At the r²SCAN+U level, K3NaFe2O8 (space group P-3m1) shows a cell volume of 215.7 Å³, a number of formula units Z of 1 and a volume per atom of 15.41 Å³.